MS1 gives K4AuCuAs2 (space group C2/m) a volume of the unit cell of 466.0 Å³ and a number of atoms in the cell of 16. PET-MAD-S 1.6 (machine-learned potential) predicts that simple cubic Sb has a unit cell volume (1 atom) of 29.27 Å³ and a volume per atom of 29.27 Å³. DFT (r2SCAN) gives W2CGe (space group P63/mmc) a volume of the unit cell (Z = 2) of 106.8 Å³. DFT (r2SCAN) gives Rh$_{3}$ZnAl$_{2}$ (space group P4/mmm, no. 123) a unit-cell volume of 79.20 Å³ and a number of atoms in the cell of 6.